Calculated properties

formula, space group, system, functional, remark, result
V5SSe3, I4/m, disordered solid solution, r2SCAN, "The cell didn't keep the structure that is given, since the atoms of one kind of site moved 0.16 Å together, so its values are those of a distorted form", average V–S bond length 2.52 Å; average V–Se bond length 2.62 Å
Cu0.875Ni0.125WO4, P2/c, disordered solid solution, r²SCAN+U, "The cell didn't keep the structure that is given, since it was strained by 6%, so its values are those of a distorted form", average Ni–O bond length 2.09 Å; average Cu–O bond length 2.10 Å